DFT results

beryllia (BeO) [P42/mnm, No. 136] was studied in PBEsol, quasi-harmonic to first order, at constant pressure, where its PBEsol specific heat at constant pressure at 300 K equals 26.8 J/(mol K). In experiments on BeO (P63mc), the heat capacity is 25.76 J/(mol K) (300 K). Sr2Ti2O5 [P4/mmm, No. 123] was studied in PBEsol, harmonic, at constant volume, where its harmonic C_v(298 K) from PBEsol equals 183.6 J/(mol K). Within PET-OMat, quasi-harmonic to first order, at constant pressure, on a structure that the potential relaxed and DFT didn't, LaRhAlSi2 [I4mm, No. 107] is found to have a constant-pressure heat capacity at 300 K from a machine-learning potential of 116.0 J/(mol K). L11 NiCu [R-3m] was studied in DFT-PBEsol, where its minimum optical phonon frequency ω_min at the Γ point (imaginary modes negative) equals 136.7 cm^-1, its isotropically averaged linear thermal expansion coefficient (TEC) at 300 K equals 11.74 ×10⁻⁶ K⁻¹, its linear thermal expansivity normal to the c-axis at 300 K equals 10.89 ×10⁻⁶ K⁻¹, its CTE ∥ c at 300 K equals 13.45 ×10⁻⁶ K⁻¹, its heat-capacity-weighted average of the mode Grüneisen parameters at 300 K equals 1.924 and its C_p at 300 K equals 48.24 J/(mol K). Experiment gives Cu0.5Ni0.5 (alloy, Fm-3m) a heat capacity of 24 J/(mol K) (nominal 50/50 alloy). Within DFT-PBE, zinc(II) oxide (ZnO) [F-43m, No. 216] (external pressure of 6 GPa) is found to have an isotropically averaged linear thermal expansion coefficient (TEC) at 300 K of 2.344 ×10⁻⁶ K⁻¹, a heat-capacity-weighted average of the mode Grüneisen parameters at 300 K of 0.392, a C_p at 300 K of 39.96 J/(mol K) and a standard entropy at 298.15 K of 45.32 J/(mol K). As measured, ZnO (P63mc) at ambient pressure has a linear thermal expansion coefficient of 4 10⁻⁶/K (average coefficient). As measured, ZnO (hexagonal, P63mc) at ambient pressure has a standard entropy of 44 J/(mol K). As measured, ZnO (zincite, P63mc) at ambient pressure has a Grüneisen parameter of 0.814 (298 K) and a heat capacity of 40.25 J/(mol K) (298 K). CaNiH3 [Pm-3m, No. 221] was studied in r²SCAN, harmonic, where its upper-to-lower edge frequency ratio of the lowest phonon band gap (r2SCAN, 1 if no gap) equals 2.69, its zero-point energy E_ZP from r2SCAN phonons equals 120.7 meV/atom, its r2SCAN vibrational entropy at 298 K equals 64.5 J/(mol K), its harmonic heat capacity C_V at 298 K (r2SCAN) equals 63.5 J/(mol K) and its ω_tilt of the octahedra in r2SCAN (< 0 if imaginary) equals 695 cm^-1. Within PBEsol, quasi-harmonic to first order, at constant pressure, with the electrons' part, if any, Tm2ZnGa3 [P3m1, No. 156] is found to have a PBEsol specific heat at constant pressure at 300 K of 149.4 J/(mol K). Within DFT-PBEsol, cubic Li3Bi [Fm-3m] is found to have a minimum optical phonon frequency ω_min at the Γ point (imaginary modes negative) of 168.9 cm^-1, an isotropically averaged linear thermal expansion coefficient (TEC) at 300 K of 32.83 ×10⁻⁶ K⁻¹, a heat-capacity-weighted average of the mode Grüneisen parameters at 300 K of 1.470, a C_p at 300 K of 92.96 J/(mol K) and a standard entropy at 298.15 K of 119.84 J/(mol K). K2IBr [P4/mmm, No. 123] was studied in DFT-PBEsol, where its isotropically averaged linear thermal expansion coefficient (TEC) at 300 K equals 44.58 ×10⁻⁶ K⁻¹, its heat-capacity-weighted average of the mode Grüneisen parameters at 300 K equals 1.736, its C_p at 300 K equals 105.24 J/(mol K) and its standard entropy at 298.15 K equals 207.76 J/(mol K). Within DFT-PBEsol, hcp titanium (Ti) is found to have a minimum optical phonon frequency ω_min at the Γ point (imaginary modes negative) of 126.9 cm^-1, an isotropically averaged linear thermal expansion coefficient (TEC) at 300 K of 7.456 ×10⁻⁶ K⁻¹, a heat-capacity-weighted average of the mode Grüneisen parameters at 300 K of 1.105, a C_p at 300 K of 24.31 J/(mol K) and a standard entropy at 298.15 K of 31.73 J/(mol K). When Ti (P63/mmc) is measured, the linear thermal expansion coefficient is 8.6 10⁻⁶/K (α, 293 K), the Grüneisen parameter is 1.18, the heat capacity is 25.3 J/(mol K) (α (hcp), 273 to 373 K) and the standard entropy is 30.72 J/(mol K) (298 K). magnesite (MgCO3) [R-3c] was studied in PET-OMAD-S (machine-learned potential), where its minimum optical phonon frequency ω_min at the Γ point (imaginary modes negative) equals 212.1 cm^-1, its isotropically averaged linear thermal expansion coefficient (TEC) at 300 K equals 9.668 ×10⁻⁶ K⁻¹, its heat-capacity-weighted average of the mode Grüneisen parameters at 300 K equals 1.152, its C_p at 300 K equals 76.30 J/(mol K) and its standard entropy at 298.15 K equals 65.25 J/(mol K). Experimentally, it has a linear thermal expansion coefficient of 11 10⁻⁶/K (calcite), a Grüneisen parameter of 1.32 (magnesite, 298 K), a heat capacity of 75.52 J/(mol K) (298 K) and a standard entropy of 65.69 J/(mol K) (magnesite, 298.15 K). NiAs-type titanium monoarsenide (TiAs) [P63/mmc, No. 194] was studied in DFT-PBEsol, where its minimum optical phonon frequency ω_min at the Γ point (imaginary modes negative) equals 189.5 cm^-1, its isotropically averaged linear thermal expansion coefficient (TEC) at 300 K equals 8.044 ×10⁻⁶ K⁻¹, its linear thermal expansivity normal to the c-axis at 300 K equals 5.678 ×10⁻⁶ K⁻¹, its CTE ∥ c at 300 K equals 12.78 ×10⁻⁶ K⁻¹, its heat-capacity-weighted average of the mode Grüneisen parameters at 300 K equals 1.315 and its C_p at 300 K equals 47.38 J/(mol K). Within a learned potential, quasi-harmonic to first order, at constant pressure, on a structure that the potential relaxed and DFT didn't, Mo2P3 [P63/mmc, No. 194] is found to have a constant-pressure heat capacity at 300 K from a machine-learning potential of 104.0 J/(mol K). DyPdSn [Pnma, No. 62] was studied in PBEsol, harmonic, where its phonon entropy at 298 K calculated with the PBEsol functional equals 128.1 J/(mol K), its min ω_ph(q) over cell-doubling q (PBEsol, < 0 if imaginary) equals 39 cm^-1, its highest Γ-point phonon frequency without LO-TO splitting (PBEsol) equals 202 cm^-1, its average phonon frequency (PBEsol) equals 113 cm^-1, its phonon zero-point energy (ZPE) with the PBEsol functional equals 21.1 meV/atom and its upper bound over lower bound of the lowest phononic bandgap from DFT-PBEsol (taken as 1 without a gap) equals 1.15. NiMnN [P4/mmm, No. 123] was studied in PBEsol, quasi-harmonic to first order, at constant pressure, where its PBEsol specific heat at constant pressure at 300 K equals 61.2 J/(mol K). lanthanum chromium oxide (LaCrO3) [R-3c, No. 167] was studied in harmonic phonons (r²SCAN+U, with PBE+U's Born charges), where its vibrational contribution to the entropy at T = 298 K from r2SCAN with a Hubbard U correction equals 102.0 J/(mol K), its wavenumber of the softest cell-doubling mode from r²SCAN+U (negative when imaginary) equals 63 cm^-1, its high-to-low edge ratio of the lowest vibrational band gap in r2SCAN with a Hubbard U correction (1 if no gap exists) equals 1.06, its highest Γ-point phonon frequency without LO-TO splitting (r2SCAN+U) equals 744 cm^-1, its wavenumber of the largest imaginary mode at the r²SCAN+U level (written as negative, 0 if absent) equals 0 cm^-1 and its lowest q = 0 optical phonon wavenumber at the r2SCAN+U level (negative for an unstable mode) equals 46 cm^-1.